Simulation summary

According to rSCAN, beryllium telluride (F-43m) has a cell volume V of 181.0 Å³ and a number of formula units Z of 4.

According to PBEsol+D3(BJ), As1 In2 Sb1 (P-4m2) has a conventional cell volume of 123.5 Å³ and a number of atoms in the cell of 4.

According to PBEsol, B1 Fe1 Ni1 (Ima2) has a unit cell volume of 103.7 Å³ and a number of formula units Z of 4.

According to PBE, Cd4 S5 Te1 Zn2 (P3m1) has a volume of the unit cell of 306.8 Å³ and a number of formula units Z of 1.

At the r2SCAN level, In2 Ni1 Pd9 (P4/mmm) shows a unit-cell volume (12 atoms) of 183.7 Å³.

According to PBEsol, Hf2 Mo3 N6 W1 (P3m1) has a unit cell volume of 124.9 Å³, a number of formula units Z of 1 and a volume per atom of 10.40 Å³.

At the PBEsol level, hafnium germanate (P-4m2) shows a cell volume V (Z = 1) of 62.63 Å³.

At the Vashishta (force field) level, low cristobalite (silica) shows a cell volume V (12 atoms) of 162.6 Å³.

At the r2SCAN+rVV10 level, K2 Se4 Si1 (C2/m) shows a cell volume (Z = 4) of 837.5 Å³.

At the PBEsol level, Rh1 Ti2 (I4/mmm) shows a unit cell volume (Z = 2) of 89.11 Å³ and a volume per atom of 14.85 Å³.

According to r2SCAN, Bi1 Mg1 Rh2 (P4/mmm) has a unit cell volume (4 atoms) of 67.24 Å³.

At the r2SCAN level, Al2 Hf6 Pt1 (P-62m) shows a unit cell volume (9 atoms) of 180.5 Å³.